Within r²SCAN, GaGe2SrZn (No. 119) is found to have an imaginary dielectric function ε_2 (interband only) at 3 eV of 17 and an imaginary dielectric function ε_2 (interband only) at 5 eV of 7.1.